First-principles data

InCrSe$_{2}$ (space group R3m, no. 160) by DFT (r2SCAN) → formation energy from the elements -0.6 eV atom⁻¹
KRhU$_{2}$S$_{4}$ (space group Cmcm, no. 63) by DFT (r2SCAN) → formation energy from the elements -1.6 eV atom⁻¹
anatase-type tantalum oxynitride by DFT (r2SCAN) (remark: signs depend on the cell's orientation) → piezoelectric coefficient d$_{15}$ -33.1 pC/N, piezoelectric coefficient d$_{31}$ -2.2 pC/N, piezoelectric coefficient d$_{33}$ -2.0 pC/N
MoTe$_{4}$Br (space group P$\bar{1}$, no. 2), electron carriers by r2SCAN with spin–orbit coupling (remark: The undoped crystal's own electrons and holes change the coefficient by 10 μV/K or more up to 10¹⁸ per cm³ at 900 K, and the second set's often at heavier doping and lower temperature too. Those values hang on the gap, and on giving electrons and holes the same relaxation time. r2SCAN usually makes a gap too narrow. HSE06 gives these bands a gap of 1.29 eV) → (S²σ/τ)_max at T = 300 K 15 ×10¹⁰ W/(m K² s), (S²σ/τ)_max at T = 600 K 33 ×10¹⁰ W/(m K² s), (S²σ/τ)_max at T = 900 K 40 ×10¹⁰ W/(m K² s)
BaPt3Ag2 (space group P6/mmm) by vdW-DF2 → lowest ω$_{opt}$(Γ) (< 0 if imaginary) 22.02 1/cm
KNdSiS$_{4}$ (space group P2$_{1}$, no. 4) by r2SCAN and r2SCAN+rVV10 → maximum polar LO phonon wavenumber 596 1/cm
Sr$_{3}$Au$_{4}$Sn$_{7}$ (space group C2/m, no. 12) by DFT (r2SCAN) → intraband plasma frequency 3.93 eV, rms electron group velocity at E$_{F}$ 6.56 ×10⁵ m/s, ρλ 22.4 ×10⁻¹⁶ Ω m², plasma frequency along the direction where it is lowest 3.44 eV, largest principal plasma frequency 4.22 eV, best-axis ρλ 19.9 ×10⁻¹⁶ Ω m²
MgHfAu$_{2}$ (space group P4/mmm, no. 123) by DFT (r2SCAN) → reflectance at 450 nm 45 %, reflectance at 550 nm 55 %, reflectance at 633 nm 64 %, reflectance at 650 nm 65 %